Ba2LaBiO6 in C2/m by SevenNet-0 (machine-learned potential) -> conventional cell volume 351.9 Å³, number of formula units Z 2
Tl2CaS2 in R-3m by rev-vdW-DF2 -> unit cell volume (hexagonal axes, 15 atoms) 417.3 Å³
BaNiCuP2 in I-4m2 by r²SCAN -> unit-cell volume (10 atoms) 188.2 Å³
silicon dioxide (SiO2) in Cc by non-SCC DFTB (tight binding) -> unit cell volume 343.2 Å³, number of atoms in the cell 24, volume per atom 14.30 Å³
Cu8Ag in I4/mmm by GFN1-xTB (tight binding) -> cell volume (18 atoms) 260.8 Å³, volume per atom 14.49 Å³
CaMg3Au4 in P4/mmm by PET-MAD-S 1.6 (machine-learned potential) -> volume of the conventional unit cell (Z = 1) 153.7 Å³, volume per atom 19.21 Å³
La8RuV7O32 in P1 by HSE06 -> volume of the conventional unit cell (Z = 1) 670.1 Å³, volume per atom 13.96 Å³
bismuth trichloride (BiCl3) in Pm-3m by r²SCAN -> unit-cell volume (Z = 1) 156.9 Å³
GaAlB2AsP3 in Pm by PET-OMat-S (machine-learned potential) -> conventional cell volume (Z = 1) 133.8 Å³
distrontium silicate (Sr2SiO4) in P21/m by r²SCAN -> unit-cell volume (14 atoms) 207.2 Å³
KMnInCl4 in P21/m by r2SCAN+U+rVV10 -> unit-cell volume (14 atoms) 402.8 Å³, volume per atom 28.77 Å³
CsPH2 in Cmcm by r²SCAN -> unit cell volume (Z = 4) 360.3 Å³
Cs2AgF4 in Cmce by r²SCAN -> conventional cell volume (28 atoms) 595.0 Å³
NiCu2Pt in P4/mmm by PBEsol -> conventional cell volume 48.37 Å³, number of formula units Z 1
Pb2SbAs3O12 in P312 by PBEsol -> unit cell volume (18 atoms) 238.5 Å³
La2ScGaO6 in R-3 by r²SCAN -> volume of the unit cell (hexagonal axes) 375.3 Å³, number of atoms in the cell 30